## tetragonal CeCuGa3 intermetallic in No. 107
r²SCAN results
C_abs/V of a small sphere in water (400–700 nm): 13 μm²/μm³
C_abs/V of a small sphere in water (700–1350 nm): 4.9 μm²/μm³